Simulation summary

| compound | space group | system | theory | work function [eV] | observed |
|---|---|---|---|---|---|
| Zn$_5$Zr$_4$Ca | #123 | (110) facet, 9.5 Å slab | PBEsol | 3.93 | - |
| Fe3Co4Ga | P4/mmm | (101) surface, ending in FeGa over 2 Co | r²SCAN | 4.36 | - |
| C11b MoSi$_2$ | - | (110) facet | r²SCAN | 4.09 | MoSi2 (I4/mmm): work function 4.73 eV |
| AlTiZrSc | #129 | (100) facet, 6.2 Å slab | PBEsol | 3.66 | - |
| KAu3Sn3 | Pmmn | (001) surface, 9.3 Å film | HSE06 | 4.31 | - |
| InAg$_4$Sc$_5$ | #123 | (110) facet, InAg4Sc5-terminated, with InAg4Sc5 beneath | r²SCAN | 3.73 | - |
| Co$_5$Ti$_4$Mg | #123 | (110) facet | r²SCAN | 4.25 | - |
| Al$_2$Ga$_9$Y$_3$ | #71 | (100) facet, Al2Ga9Y3-terminated, with Al2Ga9Y3 beneath | r²SCAN | 4.07 | - |
| Pd$_8$MgSb$_2$ | #71 | (012) facet | r²SCAN | 4.44 | - |
| TiPt2Al | P4/mmm | (110) surface, 8.0 Å film | HISS+SOC | 4.69 | - |
| Co$_2$FeSi$_3$ | #19 | (100) facet | r²SCAN | 4.58 | - |
| Ga$_2$Ru | #70 | (001) facet, Ga2Ru-terminated, with Ga2Ru beneath | r²SCAN | 4.44 | - |
| Ni$_2$CoV$_3$Si$_3$ | #62 | (001) facet | r²SCAN | 4.10 | - |
| Co3Cu2Al8 | Cmmm | (110) surface, 19.6 Å film | LDA | 4.31 | - |
| Co$_2$LaAs$_2$ | #139 | (101) facet, As-terminated, with Co beneath | r²SCAN | 4.51 | - |
| In$_3$Na | #62 | (110) facet | r²SCAN | 3.72 | - |